Computed values

When Sr4VSb3O14 (Pmc21) is calculated with r2SCAN+U, the net moment is 0.00 μB per atom. When Ti3Co3BeB2 (P-62m) is calculated with r2SCAN (remark: the magnetic order is undecided), the net moment is 0.06 μB per atom. When MnCoPtNi (Pmmm) (+1.5% biaxial strain in the (001) plane) is calculated with PBE, the net moment is 1.47 μB per atom. When orthorhombic Ta3Co (No. 62) is calculated with PBE, the net moment is 0.00 μB per atom. We ran HSE06 on orthorhombic BaYCuTe3 (No. 63) and found that its net moment is 0.00 μB per atom. When tetragonal Nb5GaSb2 (No. 140) is calculated with r2SCAN, the net moment is 0.00 μB per atom. We ran r2SCAN on rhombohedral Ti2B2H3 (No. 166) and found that its net moment is 0.00 μB per atom. We ran r2SCAN+rVV10 on tetragonal EuCu2F8 (No. 97) and found that its net moment is 0.64 μB per atom. When orthorhombic BaSr2 (No. 71) is calculated with r2SCAN, the net moment is 0.00 μB per atom. When Ho3Mg2N4 (R-3m) is calculated with r2SCAN (remark: 4f moments left out), the net moment is 0.00 μB per atom. We ran r2SCAN on monoclinic Li2ZnO2 (No. 6) and found that its net moment is 0.00 μB per atom. We ran r2SCAN on nickeline (NiAs) (No. 194) and found that its net moment is 0.00 μB per atom. When PaNi2Si2 (I4/mmm) is calculated with r2SCAN, the net moment is 0.00 μB per atom. We ran r2SCAN+U on rhombohedral MnVBr6 (No. 148) and found that its net moment is 0.75 μB per atom. When Cu3SbSe3 (Pnma) is calculated with r2SCAN+rVV10, the net moment is 0.00 μB per atom. When monoclinic Fe3O4F (No. 15) is calculated with r2SCAN, the net moment is 0.00 μB per atom. When monoclinic Rb2MoSe4 (No. 11) is calculated with r2SCAN+rVV10, the net moment is 0.00 μB per atom. We ran PBE on orthorhombic Ba2S3 (No. 71) and found that its net moment is 0.00 μB per atom. We ran r2SCAN+rVV10 on HfNF (Fmmm) and found that its net moment is 0.00 μB per atom. When rhombohedral Sc2InC (No. 166) is calculated with r2SCAN, the net moment is 0.00 μB per atom. When rhombohedral Ce2Rh3Ga (No. 166) is calculated with r2SCAN (remark: the magnetic order is undecided), the net moment is 0.24 μB per atom. When tetragonal ThCoAl2Ge (No. 107) is calculated with r2SCAN, the net moment is 0.00 μB per atom. When rhombohedral Rb3Sb7 (No. 160) is calculated with HSEsol, the net moment is 0.00 μB per atom. When HoMgCu4 (F-43m) is calculated with r2SCAN (remark: 4f moments left out), the net moment is 0.00 μB per atom. We ran r2SCAN on orthorhombic CsLaHf2O6 (No. 26) and found that its net moment is 0.00 μB per atom. We ran r2SCAN on rhombohedral MoAl5 (No. 167) and found that its net moment is 0.00 μB per atom. We ran HSE06 on monoclinic ordered Cd0.25Zn0.75Te (No. 8) and found that its net moment is 0.00 μB per atom. We ran PBE on cubic MgVPt (No. 216) and found that its net moment is 0.00 μB per atom. We ran r2SCAN on orthorhombic Ca3Mn2FeGe3 (No. 67) and found that its net moment is 0.00 μB per atom. When trigonal LiSrI3 (No. 156) is calculated with r2SCAN+rVV10, the net moment is 0.00 μB per atom. We ran r2SCAN+rVV10 on (BCl3)(BI3) (P-6) and found that its net moment is 0.00 μB per atom. We ran r2SCAN on orthorhombic Ca2AuIn (No. 63) and found that its net moment is 0.00 μB per atom.